{"compound": "CoPd3", "space_group": "I4/mmm", "system": "(100) surface, 3.8 Å film", "method": "PBEsol", "surface energy [J/m²]": 1.95}
{"compound": "Sr2P2S6", "space_group": "P21/c", "method": "r2SCAN + spin-orbit coupling", "valence spin splitting [meV]": 0.00, "valence spin splitting coefficient α [eV Å]": 0.00, "conduction spin splitting [meV]": 0.00, "conduction spin splitting coefficient α [eV Å]": 0.00}